DFT results

SrCaCuN (Cmcm) by r²SCAN => unit-cell volume (16 atoms) 341.9 Å³
Al20Si4P15 (I-4m2) by r²SCAN => cell volume V 1620 Å³, number of formula units Z 2
MgNiO3 (No. 62) by r²SCAN+rVV10 => unit cell volume 174.0 Å³, number of atoms in the cell 20, volume per atom 8.699 Å³
Ti6BSi2 (P-62m) by PET-OMAD-S (machine-learned potential) => unit cell volume (Z = 1) 128.5 Å³, volume per atom 14.28 Å³
TaRh2 (No. 63) by PET-OMat-S (machine-learned potential) => unit cell volume 184.1 Å³, number of atoms in the cell 12, volume per atom 15.34 Å³
LiPb (No. 187) by PBE+D3(BJ)+SOC => conventional cell volume (2 atoms) 45.21 Å³
NaGa4 (No. 139) by LDA => unit-cell volume (10 atoms) 186.2 Å³, volume per atom 18.62 Å³
HfTiSi2 (No. 11) by MACE-MPA-0 (machine-learned potential) => unit cell volume (8 atoms) 128.1 Å³, volume per atom 16.01 Å³